First-principles data

| formula | symmetry | case | theory | remark | lowest charge at which the defect is stable [e] |
|---|---|---|---|---|---|
| monoclinic GaInO4Zn | #10 | N_O–Zn_Ga complex, an ordered alloy | DFT-HSE06 | shallow levels aren't counted | -2 |
| hafnon (HfO4Si) | - | Va_Si–H_i complex | DFT-HSE06 | shallow levels aren't counted | -3 |
| 4H-SiC | P63mc | Sc on Si's site next to Si on C's site | DFT-HSE06 | shallow levels aren't counted | -1 |
| B1 MgO | - | Li_Mg–Va_Mg complex | DFT-HSE06 | shallow levels aren't counted | -3 |
| cubic SeZn | - | Al_Zn–Cl_Se complex | DFT-HSE06 | the host may rearrange around Al_Zn–Cl_Se(0); shallow levels aren't counted | 0 |
| h-BN | - | Be_B–Va_B complex | DFT-HSE06 | Be_B–v_B(-4) may not be converged; Be_B–v_B can rearrange into a lower defect; shallow levels aren't counted | -4 |